DFT results

Calculations on NiFe₅ (P4/mmm) (-1.5% uniaxial strain along [001]) with DFT-r2SCAN (remark: not the ground state) yield a magnetic moment per atom of 2.4 μ_B/atom.

Calculations on GaNa₅Ge₂ (P2₁/m) with HSE06+SOC yield an undoped Seebeck coefficient at 300 K of -450 uV/K, an undoped Seebeck coefficient at 600 K of -245 uV/K and an undoped Seebeck coefficient at 900 K of -188 uV/K.